DFT results

* a-Al-Hf-O-N (cation ratio Al:Hf = 75:25, N/(N+O) = 0.12): r2SCAN+rVV10 (remark: a learned potential made the glass) mass density 5.19 g/cc
* Pb2SeTe (space group No. 166), biaxially strained by +3% in the (0001) plane: r2SCAN softest optical mode frequency at q = 0 (negative if unstable) -44.35 cm⁻¹
* Ti2CoPd (space group No. 123), (100)-oriented surface, outermost layer a half layer of CoPd, subsurface 2 Ti: r2SCAN perpendicular relaxation of the outermost cobalt atoms away from the slab's central plane -0.32 Å, perpendicular relaxation of the outermost palladium atoms away from the slab's central plane 0.06 Å
* MnNi6Pt12 (space group No. 148): r2SCAN formation enthalpy -0.16 eV atom⁻¹
* cubic Laves phase ThIr2: r2SCAN wavelength at the reflectance minimum 660 nm, reflectance at the dip minimum 56 %
* BaAlIn3 (space group I4mm): PBEsol average DOS within approximately ±0.2 eV of the Fermi level 0.258 states/eV per atom, Voigt–Reuss–Hill shear modulus 23.63 GPa, Hill-averaged Young's modulus 60.32 GPa, second-order elastic constant C11 63.20 GPa, second-order elastic constant C12 35.19 GPa, second-order elastic constant C13 31.31 GPa
* Cs2Cu2ZrTe4 (space group No. 21), Lu-on-Zr substitution (LuZr), 1-in-4 replacement: BEEF-vdW (remark: doubtful: it includes the strain energy of another functional's geometry) substitutional energy 0.31 eV
* CaCoBN (space group P4/nmm): r2SCAN reflectance (λ = 450 nm) 36 %, reflectance (λ = 550 nm) 39 %, reflectance (λ = 633 nm) 36 %, reflectance (λ = 650 nm) 36 %
* a-Ge–Sb–Se (13 at.% Ge, 46 at.% Sb and 41 at.% Se): r2SCAN+rVV10 (remark: a learned potential made the glass; this method failed its lab check; its conductivities tend to be low) vibrational thermal conductivity at 600 K in the Allen–Feldman model 0.153 W m-1 K-1
* YGaSi (space group No. 74): r2SCAN V_zz at the Y nucleus -2.20 ×10²¹ V/m², EFG asymmetry parameter η at the Y site 0.00, V_zz at the Ga nucleus 1.00 ×10²¹ V/m², EFG asymmetry parameter η at the Ga site 0.17, abs(C_Q) for Ga 4.15 MHz, highest pure quadrupole resonance frequency of gallium 2.09 MHz
* KRhTe2 (space group No. 164), (10-10)-oriented surface, 17.7 Å slab: LDA surface electron affinity χ 3.90 eV
* Rb2K2MgP2 (space group No. 166), constrained to the Rb2K2CdP2 lattice: M06-2X calculated E_g^dir 2.805 eV
* 2H-TaS2 (space group No. 194): r2SCAN+rVV10 shifted to the HSE06 gap n_⊥c (λ = 589 nm) 2.91, index of refraction for c-polarized light (589 nm) 2.15
* LaAlY2Ag4 (space group P4/mmm), 1 + 1 superlattice: PBEsol average DOS within approximately ±0.4 eV of the Fermi level 0.737 states/eV per atom
* Li2HfTiIr2GeSi (space group No. 115): HSE06 calculated smallest direct gap 2.37 eV
* TiTa2Cr (space group No. 123): r2SCAN mean Cr spin magnetic moment including the spin polarization it induces 0.59 Bohr magnetons